DFT results

Formula; Space group; Method; Result
potassium lanthanum sulfide; R-3m; PBEsol+D3(BJ); unit-cell volume (hexagonal axes, Z = 3) 322.5 Å³
C15 TiCr2; -; MACE-MPA-0 (machine-learned potential); "unit cell volume 325.1 Å³; number of formula units Z 8"
Ba2RhAgN; P4/mmm; PET-OMat-S (machine-learned potential); unit-cell volume (5 atoms) 130.5 Å³
WGeC2; P3m1; MACE-MPA-0 (machine-learned potential); volume of the unit cell (16 atoms) 197.1 Å³
VRh18Zn10B8; P4/mbm; r²SCAN; "cell volume 896.9 Å³; number of atoms in the cell 74; volume per atom 12.12 Å³"
β-TaNO; P21/c; MACE-MPA-0 (machine-learned potential); unit-cell volume (12 atoms) 130.4 Å³
RuNi4; Immm; r²SCAN; "cell volume 111.1 Å³; number of atoms in the cell 10"
ScPb2; P21/m; HSE06; "unit cell volume 155.9 Å³; number of formula units Z 2; volume per atom 25.99 Å³"
YSc2In2N5; Cmcm; PBE; volume of the conventional unit cell (Z = 4) 514.6 Å³
TiNbCN; P21/m; HISS; cell volume (8 atoms) 81.13 Å³
Ag5Pb; R32; AM05; "volume of the conventional unit cell (hexagonal axes) 328.2 Å³; number of formula units Z 3"
YSbO3; R3m; vdW-DF-C09; "unit-cell volume (hexagonal axes) 261.0 Å³; number of atoms in the cell 15"